{"compound": "TeOBr2", "space_group": "C2/m, monoclinic", "method": "r2SCAN+rVV10", "volume of the conventional unit cell (16 atoms) [Å³]": 400.3}
{"compound": "Ta2ReMoS8", "space_group": "Pmm2", "method": "DFT (LDA)", "cell volume V (12 atoms) [Å³]": 206.5}
{"compound": "SrGeTeO6", "space_group": "P312", "method": "SevenNet-0 (machine-learned potential)", "volume of the unit cell [Å³]": 126.1, "number of formula units Z": 1}
{"compound": "GaIn2N3", "space_group": "I-4m2, tetragonal", "method": "PET-OMat-S (machine-learned potential)", "cell volume V [Å³]": 174.6, "number of atoms in the cell": 12}